Computed values

zinc-blende boron monophosphide [F$\bar{4}$3m, cubic] by DFT (PBEsol) -> unit cell volume 92.50 Å³, number of atoms in the cell 8
pyrite-type ruthenium disulphide by DFT (r2SCAN) -> volume of the unit cell (12 atoms) 178.7 Å³
Sn$_{2}$W [Fddd, orthorhombic] by SG4 -> cell volume 981.6 Å³, number of atoms in the cell 48
antiferrodistortive strontium titanium oxide by PET-OMat-S (machine-learned potential) -> volume of the unit cell 244.7 Å³, number of formula units Z 4
Y4ScAl5 [P4/mmm] by PET-OMat-S (machine-learned potential) -> cell volume V 225.2 Å³, number of atoms in the cell 10, volume per atom 22.52 Å³
BiYTe$_{2}$ [P3m1, trigonal] by PBE+D3(BJ) -> conventional cell volume (12 atoms) 389.1 Å³
MgZrAuZn [F-43m] by hybrid DFT (HSE06) -> unit cell volume 291.6 Å³, number of formula units Z 4, volume per atom 18.22 Å³
BiMgIrO6 [P-31c] by DFT (r2SCAN) -> volume of the unit cell (Z = 2) 215.6 Å³, volume per atom 11.98 Å³
ordered Mg$_{0.2}$Zn$_{0.8}$Te [P3m1, trigonal] by hybrid DFT (HSE06) -> conventional cell volume (20 atoms) 599.4 Å³
Pb4SiC5 [R3m] by r2SCAN+rVV10 -> conventional cell volume (hexagonal axes) 534.9 Å³, number of formula units Z 3
K$_{3}$S$_{2}$H [P2$_{1}$/c, monoclinic] by r2SCAN+rVV10 -> conventional cell volume 640.8 Å³, number of formula units Z 4
Ag$_{3}$Pd$_{4}$ [Immm, orthorhombic] by DFT (r2SCAN) -> conventional cell volume (14 atoms) 222.2 Å³
Mo$_{6}$CaTe$_{8}$ [R$\bar{3}$, rhombohedral] by r2SCAN+rVV10 -> cell volume (hexagonal axes) 1120 Å³, number of atoms in the cell 45
MoTaNb$_{2}$ [Fm$\bar{3}$m, cubic] by DFT (PBEsol) -> unit-cell volume (Z = 4) 270.3 Å³
V$_{3}$Na$_{3}$O$_{8}$ [C2/c, monoclinic] by r2SCAN+U -> conventional cell volume (56 atoms) 697.8 Å³, volume per atom 12.46 Å³
Ru$_{2}$ScSb [Fm$\bar{3}$m, cubic] by DFT (r2SCAN) -> unit cell volume 256.5 Å³, number of formula units Z 4
GdNaSe$_{2}$ [R$\bar{3}$m, rhombohedral] by DFT (r2SCAN) -> volume of the conventional unit cell (hexagonal axes) 313.6 Å³, number of formula units Z 3
Z-phase CrTaN [P4/nmm, tetragonal] by SCAN -> volume of the conventional unit cell (6 atoms) 65.49 Å³
GaPb [P63/mmc] by DFT (r2SCAN) -> conventional cell volume (4 atoms) 105.4 Å³
La$_{2}$N [R$\bar{3}$m, rhombohedral] by DFT (r2SCAN) -> volume of the unit cell (hexagonal axes) 239.5 Å³, number of atoms in the cell 9
GaIn$_{3}$Ir$_{4}$Ba$_{2}$ [P$\bar{4}$m2, tetragonal] by PET-OMat-S (machine-learned potential) -> cell volume V (10 atoms) 234.9 Å³
MgCu5 [P-62m] by DFT (PBEsol) -> volume of the unit cell (Z = 1) 74.36 Å³, volume per atom 12.39 Å³
InNi$_{5}$Sc$_{12}$ [Immm, orthorhombic] by DFT (r2SCAN) -> unit-cell volume 708.8 Å³, number of atoms in the cell 36
diamond cubic Si [Fd-3m] by SCAN -> cell volume V (8 atoms) 160.5 Å³, volume per atom 20.06 Å³